Computed values

C4N2Cl6 [No. 2] by r2SCAN+D4 => conventional cell volume 263.4 Å³, number of formula units Z 1
RuP6S2 [C2/m] by DFT (r2SCAN) => volume of the conventional unit cell 323.8 Å³, number of formula units Z 2, volume per atom 17.99 Å³
ZnGeN2 [No. 160] by DFT-PBE => volume of the unit cell (hexagonal axes) 145.1 Å³, number of atoms in the cell 12
NaKS [No. 62] by DFT-PBE => unit cell volume (12 atoms) 308.4 Å³